DFT results

| formula | symmetry | theory | result |
|---|---|---|---|
| rhombohedral Ag-Ga compound Ag2Ga5 | R-3m | r2SCAN meta-GGA | mean Bader charge (Ag) -0.13 e; mean Bader charge (Ga) 0.05 e |
| orthorhombic Y4AsP2 | Cmcm | r2SCAN meta-GGA | mean Bader charge (Y) 1.59 e; mean Bader charge (As) -2.03 e; mean Bader charge (P) -2.16 e |
| monoclinic rubidium scandium protactinium telluride (Rb3Sc2PaTe6) | C2/m | r2SCAN+rVV10 | mean Bader charge (Rb) 0.76 e; mean Bader charge (Sc) 1.68 e; mean Bader charge (Pa) 1.86 e; mean Bader charge (Te) -1.25 e |
| tetragonal Pd-V-Al compound Pd2VAl | P4/mmm | r2SCAN meta-GGA | mean Bader charge (Pd) -1.43 e; mean Bader charge (V) 0.94 e; mean Bader charge (Al) 1.91 e |
| Zr3Pd3ZnIn2 | Amm2 | r2SCAN meta-GGA | mean Bader charge (Zr) 1.60 e; mean Bader charge (Pd) -1.43 e; mean Bader charge (Zn) -0.21 e; mean Bader charge (In) -0.15 e |
| Y6Ag2S | P21/c | r2SCAN meta-GGA | mean Bader charge (Y) 1.13 e; mean Bader charge (Ag) -2.50 e; mean Bader charge (S) -1.79 e |
| tetragonal barium copper phosphide (BaCu8P4) | I4/m | r2SCAN meta-GGA | mean Bader charge (Ba) 1.39 e; mean Bader charge (Cu) 0.23 e; mean Bader charge (P) -0.81 e |
| monoclinic FeTe3O7Br | P21/c | r2SCAN+U | mean Bader charge (Fe) 1.94 e; mean Bader charge (Te) 2.42 e; mean Bader charge (Br) -0.62 e; mean Bader charge (O) -1.23 e |
| orthorhombic Ca-Sc-Ga compound CaSc2Ga6 | Immm | r2SCAN meta-GGA | mean Bader charge (Ca) 1.41 e; mean Bader charge (Sc) 1.45 e; mean Bader charge (Ga) -0.72 e |
| Ti3AsN | Cmcm | r2SCAN meta-GGA | mean Bader charge (Ti) 1.25 e; mean Bader charge (As) -1.84 e; mean Bader charge (N) -1.92 e |
| tetragonal VInCl2F | P4/mmm | r2SCAN+U | mean Bader charge (In) 0.83 e; mean Bader charge (V) 1.55 e; mean Bader charge (Cl) -0.77 e; mean Bader charge (F) -0.83 e |
| orthorhombic Sc-Pt-Au compound Sc2PtAu | Amm2 | r2SCAN meta-GGA | mean Bader charge (Sc) 1.66 e; mean Bader charge (Pt) -1.77 e; mean Bader charge (Au) -1.55 e |
| HfNiB4 | Pbam | r2SCAN meta-GGA | mean Bader charge (Hf) 1.94 e; mean Bader charge (Ni) 0.23 e; mean Bader charge (B) -0.54 e |
| orthorhombic neodymium nickel germanide (NdNiGe3) | Cmmm | r2SCAN meta-GGA | mean Bader charge (Nd) 1.50 e; mean Bader charge (Ni) -0.47 e; mean Bader charge (Ge) -0.34 e |
| tetragonal Hf-Pd-Zn compound Hf2PdZn | P4/mmm | r2SCAN meta-GGA | mean Bader charge (Hf) 1.33 e; mean Bader charge (Pd) -1.61 e; mean Bader charge (Zn) -1.04 e |
| monoclinic strontium zirconium trioxide | C2/m | r2SCAN meta-GGA | mean Bader charge (Sr) 1.60 e; mean Bader charge (Zr) 2.62 e; mean Bader charge (O) -1.41 e |
| monoclinic PuCuNaTeSe2 | P21/m | r2SCAN+rVV10 | mean Bader charge (Na) 0.87 e; mean Bader charge (Cu) 0.21 e; mean Bader charge (Pu) 1.74 e; mean Bader charge (Te) -0.59 e; mean Bader charge (Se) -1.11 e |
| tetragonal cesium ruthenium arsenide (CsRu2As2) | I4/mmm | r2SCAN meta-GGA | mean Bader charge (Cs) 0.75 e; mean Bader charge (Ru) -0.05 e; mean Bader charge (As) -0.32 e |
| orthorhombic La-Ag-In compound La6Ag5In | Cmmm | r2SCAN meta-GGA | mean Bader charge (La) 1.30 e; mean Bader charge (Ag) -1.30 e; mean Bader charge (In) -1.26 e |
| rhombohedral rhodium platinum germanide (RhPt2Ge4) | R-3m | r2SCAN meta-GGA | mean Bader charge (Rh) -0.42 e; mean Bader charge (Pt) -0.87 e; mean Bader charge (Ge) 0.54 e |
| cubic Na-Sr-Sn compound Na10SrSn12 | I-43m | r2SCAN meta-GGA | mean Bader charge (Na) 0.81 e; mean Bader charge (Sr) 1.28 e; mean Bader charge (Sn) -0.78 e |
| MoMn2 | P63/mmc | r2SCAN meta-GGA | mean Bader charge (Mo) 0.13 e; mean Bader charge (Mn) -0.07 e |
| monoclinic Y-Sc-Au compound YSc2Au6 | C2/m | r2SCAN meta-GGA | mean Bader charge (Y) 1.80 e; mean Bader charge (Sc) 1.69 e; mean Bader charge (Au) -0.86 e |
| hexagonal manganese boride (Mn7B3) | P63mc | r2SCAN meta-GGA | mean Bader charge (Mn) 0.47 e; mean Bader charge (B) -1.10 e |
| tetragonal cerium iron boride (CeFe4B4) | P42/n | r2SCAN meta-GGA | mean Bader charge (Ce) 1.56 e; mean Bader charge (Fe) 0.23 e; mean Bader charge (B) -0.62 e |
| tetragonal Y-Ga-Sn compound YGa2Sn | P4/mmm | r2SCAN meta-GGA | mean Bader charge (Y) 1.52 e; mean Bader charge (Ga) -0.49 e; mean Bader charge (Sn) -0.54 e |
| monoclinic SnAg2SrSe2S2 | C2 | r2SCAN+rVV10 | mean Bader charge (Ag) 0.34 e; mean Bader charge (Sr) 1.58 e; mean Bader charge (Sn) 1.43 e; mean Bader charge (Se) -0.87 e; mean Bader charge (S) -0.98 e |
| tetragonal Ta-Ir-In compound Ta2Ir2In | P4/mbm | r2SCAN meta-GGA | mean Bader charge (Ta) 1.43 e; mean Bader charge (Ir) -1.50 e; mean Bader charge (In) 0.14 e |
| monoclinic C8H8Cl2N2 | P21/c | r2SCAN+rVV10 | mean Bader charge (C) 0.26 e; mean Bader charge (H) 0.21 e; mean Bader charge (N) -1.35 e; mean Bader charge (Cl) -0.51 e |
| orthorhombic strontium gadolinium oxide (SrGd2O4) | Pnma | r2SCAN meta-GGA | mean Bader charge (Sr) 1.58 e; mean Bader charge (Gd) 2.09 e; mean Bader charge (O) -1.44 e |
| monoclinic strontium silver iron nitride (Sr2AgFe2N3) | C2/c | r2SCAN meta-GGA | mean Bader charge (Ag) -0.03 e; mean Bader charge (Sr) 1.48 e; mean Bader charge (Fe) 0.81 e; mean Bader charge (N) -1.52 e |
| La2Cu3AuSn4 | P-4m2 | r2SCAN meta-GGA | mean Bader charge (La) 1.53 e; mean Bader charge (Cu) -0.40 e; mean Bader charge (Au) -1.05 e; mean Bader charge (Sn) -0.20 e |